Ga2As2Se3Te3 (P2/m) by HSE => volume of the unit cell 260.1 Å³, number of atoms in the cell 10
Mo₂SiGe₃ (Cm) by GGA-PBEsol => unit cell volume 173.2 Å³, number of formula units Z 2
WVS₃Te (P3m1) by rVV10 => volume of the conventional unit cell (Z = 1) 119.8 Å³
TbNiAl (P-62m) by r²SCAN => cell volume 161.9 Å³, number of atoms in the cell 9, volume per atom 17.99 Å³
AsSeCl (P3m1) by LDA => unit-cell volume (3 atoms) 67.66 Å³, volume per atom 22.55 Å³
Sc₅Ni₂Sb (I4/mcm) by r²SCAN => unit cell volume (32 atoms) 634.2 Å³
Na₄WO₅ (P2₁/c) by r²SCAN => unit cell volume (Z = 4) 470.0 Å³
tsumoite (BiTe) by PBE+D3(BJ) => volume of the conventional unit cell 404.0 Å³, number of atoms in the cell 12, volume per atom 33.67 Å³
La₃SbAs₂ (Immm) by r2SCAN+rVV10 => unit cell volume 374.5 Å³, number of atoms in the cell 12
CoFe₃ (R3̄m) by GGA-PBEsol => conventional cell volume (hexagonal axes) 131.6 Å³, number of formula units Z 3, volume per atom 10.97 Å³
W₆Ni₆C (Fd3̄m) by r²SCAN => unit cell volume 1273 Å³, number of formula units Z 8
Co₂CuAl₂ (I4mm) by r²SCAN => cell volume (Z = 2) 114.3 Å³, volume per atom 11.43 Å³
Sc₂RuZn₂ (I4/mmm) by MACE-MPA-0 (machine-learned potential) => conventional cell volume 169.3 Å³, number of atoms in the cell 10
InGaB2N4 (R3m) by GGA-PBEsol => cell volume (hexagonal axes, 24 atoms) 225.7 Å³
DyCrO₄ (I4₁/amd) by r2SCAN+U => unit cell volume (24 atoms) 314.6 Å³
RuSn₄P₄ (P1) by GGA-PBEsol => volume of the conventional unit cell (Z = 1) 195.4 Å³
Rb2GeBr2I2 (I4/mmm) by LDA => volume of the unit cell 500.2 Å³, number of formula units Z 2
CO₂ (R3̄m) by LDA => cell volume (hexagonal axes) 105.3 Å³, number of atoms in the cell 9, volume per atom 11.70 Å³
Ta₂RuAu (P4/mmm) by r²SCAN => unit cell volume (20 atoms) 334.4 Å³, volume per atom 16.72 Å³
Sc2HfAlN (P4/mmm) by r²SCAN => volume of the unit cell 84.52 Å³, number of atoms in the cell 5
BaSr2Co3O6 (C2) by MACE-MPA-0 (machine-learned potential) => conventional cell volume 386.9 Å³, number of formula units Z 2, volume per atom 16.12 Å³
NaInO₂ (R3̄m) by r2SCAN+rVV10 => unit cell volume (hexagonal axes) 146.6 Å³, number of atoms in the cell 12, volume per atom 12.22 Å³
cubic CaSiO3 perovskite (Pm-3m) by r2SCAN+D3(BJ) => unit cell volume (Z = 1) 45.09 Å³, volume per atom 9.018 Å³
Sn₂SiGeO₈ (P1) by r2SCAN+D3(BJ)-ATM => conventional cell volume (12 atoms) 190.7 Å³, volume per atom 15.89 Å³
(H₃O)Cs₃(SO₄)₂·H₂O (P1) by r²SCAN => conventional cell volume (20 atoms) 319.0 Å³
SrCuH₃ (Pm3̄m) by r²SCAN => volume of the conventional unit cell 52.35 Å³, number of formula units Z 1, volume per atom 10.47 Å³
InAlO₂ (I4̄2d) by HSE => cell volume V 240.2 Å³, number of formula units Z 4, volume per atom 15.01 Å³
BaNi₂Al (P6/mmm) by r²SCAN => unit cell volume (Z = 1) 92.04 Å³, volume per atom 23.01 Å³
Bi2IrO6 (Pbca) by r2SCAN+rVV10 => volume of the unit cell 453.2 Å³, number of atoms in the cell 36
ZrAgAu (I4mm) by HSE => unit-cell volume 112.5 Å³, number of atoms in the cell 6
Cs2LiVI6 (P-3m1) by PET-OMat-S (machine-learned potential) => cell volume (Z = 1) 419.4 Å³
CsBaSb₄ (Pm) by GGA-PBE => volume of the unit cell 246.8 Å³, number of formula units Z 1, volume per atom 41.13 Å³